DFT results

TiMoS2Te2 (space group P-6m2, no. 187) by r2SCAN+rVV10 → unit cell volume (6 atoms) 133.8 Å³, volume per atom 22.30 Å³
BaPb2Sn3O9 (space group P4/mmm, no. 123) by optB88-vdW → unit-cell volume 217.1 Å³, number of atoms in the cell 15
K2Ni2C12O12·2H2O (space group P21/c) by r2SCAN meta-GGA → volume of the conventional unit cell 713.3 Å³, number of formula units Z 2
NaBF4 (space group P4/nmm) by r2SCAN+rVV10 → volume of the unit cell 157.9 Å³, number of atoms in the cell 12, volume per atom 13.16 Å³
wurtzite indium arsenide (space group P63mc, no. 186) by PBE+D3(BJ) → volume of the unit cell (4 atoms) 115.2 Å³, volume per atom 28.81 Å³
Cd4Hg2Se5S (space group P3m1, no. 156) by PET-OMat-S (machine-learned potential) → unit cell volume 354.6 Å³, number of formula units Z 1
CuSiS2Se (space group C2/m) by rev-vdW-DF2 → conventional cell volume (20 atoms) 413.0 Å³
CdMnVO4 (space group Imma, no. 74) by r2SCAN+U → volume of the unit cell 338.8 Å³, number of atoms in the cell 28, volume per atom 12.10 Å³